Formula & Symmetry & Functional & Result \\
\hline
TiSn2S6 & C2/m & vdW-DF2 & volume of the unit cell 439.5 Å³; number of formula units Z 2 \\
Sr$_2$CaSnO & #123 & DFT-PBEsol & unit-cell volume (Z = 1) 125.0 Å³; volume per atom 25.00 Å³ \\
Pb$_4$SnSTe$_4$ & #160 & DFT-PBEsol & conventional cell volume (hexagonal axes) 938.3 Å³; number of atoms in the cell 30; volume per atom 31.28 Å³ \\
Ba$_2$In$_2$O$_5$ (barium indate) & #12 & SevenNet-l3i5+D3(BJ) (machine-learned potential) & unit cell volume (18 atoms) 315.8 Å³ \\
CdZnO$_2$ & #156 & r²SCAN+D3(BJ)-ATM & cell volume V 55.24 Å³; number of atoms in the cell 4 \\
SrTe (strontium telluride) & #194 & PET-OMAD-S+D3(BJ) (machine-learned potential) & unit cell volume (4 atoms) 139.4 Å³ \\
Rh$_7$Zn$_4$P$_6$ & #229 & DFT-r2SCAN & cell volume V 470.2 Å³; number of formula units Z 2 \\
In$_4$AlSbPAs$_5$ & #8 & revTPSS & volume of the unit cell (Z = 2) 665.0 Å³ \\